Compound, Space group, Method, Remark, Result
Sr₃Ga₃Ge₂NbO₁₄, "P321, #150", r2SCAN meta-GGA, signs depend on the cell's orientation, electro-optic coefficient r11 0.60 pm/V; electro-optic coefficient r41 0.13 pm/V
C₅Ge₄Si₃, "P3m1, #156", r2SCAN+SOC, -, formation energy from the elements 0.63 eV atom⁻¹